Computed values

Li₂Na₂AsBr (R3m, #160) by GGA-PBE => conventional cell volume (hexagonal axes) 471.2 Å³, number of formula units Z 3
Ta₂MgS₆ (C2/m, #12) by MACE-MPA-0 (machine-learned potential) => volume of the conventional unit cell (Z = 2) 481.0 Å³
Cd₃Ag₃Y₂ (R3m, #160) by r²SCAN+rVV10 => cell volume (hexagonal axes) 501.6 Å³, number of atoms in the cell 24
Zn₂RhTa (P4mm, #99) by r²SCAN => cell volume (4 atoms) 59.04 Å³